First-principles data

| Formula | Space group | System | Theory | Remark | Result |
|---|---|---|---|---|---|
| Ca2Pt3Cu | R-3m | - | HSE06 | - | wavenumber of the lowest-lying optical phonon at the Brillouin zone centre (negative if imaginary) 56.19 cm^-1 |
| Ca6Bi3O | Cmc21 | - | r2SCAN+rVV10 | - | ΔH_f -1.35 eV atom⁻¹ |
| AuAl8 | I4/mmm | - | HSE06 | doubtful: it includes the strain energy of another functional's geometry | ΔH_f -0.07 eV atom⁻¹ |
| Mg2Ni3Ge | P63/mmc | - | r2SCAN | - | ρλ product along the least favorable axis 25.8 ×10⁻¹⁶ Ω m² |
| Ir5GaAl4 | P4/mmm | in the Co5GaAl4 lattice | PBEsol | - | density of states within about 0.2 eV of the Fermi energy 0.208 states/eV per atom; arithmetic mean of the Voigt and Reuss shear moduli 205.4 GPa; Young's modulus (Voigt–Reuss–Hill average) 544.1 GPa; elastic stiffness coefficient c11 722.3 GPa; elastic stiffness coefficient c12 409.4 GPa; elastic stiffness coefficient c13 410.8 GPa |
| Ho4Zr3O12 | P-1 | - | HSE06 | 4f levels left out | calculated smallest direct gap 5.99 eV |
| SrMg3Ge2 | C2/m | - | r2SCAN | - | density of states at the Fermi energy 0.29 per eV per atom |
| HgI2-type zinc chloride | - | electrons in the conduction band | HSE06 + SOC | - | Seebeck coefficient (1e+18 cm⁻³ doping, 600 K) -459 μV/K; Seebeck coefficient (1e+19 cm⁻³ doping, 600 K) -265 μV/K; Seebeck coefficient (1e+20 cm⁻³ doping, 600 K) -101 μV/K |